Computed values

1. Ag2PoSe3 in C2/c: r2SCAN+rVV10 bare conduction-electron plasma energy Ep 1.55 eV, minimum unscreened plasma energy over polarizations 0.89 eV, energy of the lowest-lying plasmon 15.24 eV, plasmonic quality factor −ε1/ε2 at 633 nm 0.06, solar absorptance of an opaque sample 37 %, light transmittance τv of a 10 nm layer 16 %